Task: estimate the HSE06 result for Cu3I2Br in Imm2.
Answer: calculated direct band gap 2.45 eV

Q: What does LDA give for ε-zirconium(II) hydride in I4/mmm (at a pressure of 15 GPa)?
A: The density of states within about 0.2 eV of the Fermi energy is 0.151 states/eV per atom and the mean Fermi speed is 5.356 10⁵ m/s.

Task: estimate the G0W0 from r²SCAN result for HgZnAsO4 in P-1 (start: r²SCAN).
Answer: lowest direct r2SCAN+G0W0 bandgap 4.68 eV and Eg,dir − Eg (G0W0 on r2SCAN) 0.26 eV

Q: What does r²SCAN give for TeBr2F2 in Fmm2?
A: The magnetization M is 0.0 μB per atom.

Task: estimate the r²SCAN result for BaSrSiO4 in Pnma.
Answer: calculated direct band gap 5.65 eV

Q: What does PET-MAD-S 1.6 (machine-learned potential) give for WRu2 in I4/mmm?
A: The formation energy per atom is 0.1 eV/atom.

Q: What does HSE06 with spin-orbit coupling give for ZnBe2O3 in Cmc2_1?
A: The HSE06 band gap including spin-orbit coupling is 5.81 eV, the valence-band-edge spin splitting calculated with HSE06 is 2 meV, the CB-edge spin splitting Δc from HSE06 is 0.000 meV, the αR (CBM, HSE06) is 0.00 eV Å, the valley splitting energy at the top of the valence band with the HSE06 hybrid functional is 2 meV and the HSE06+SOC band gap indirectness (E_dir − Eg) is 0.02 eV.

Q: What does PBEsol give for Sc2TcAl in P4/mmm?
A: The formation energy per atom is -0.4 eV/atom.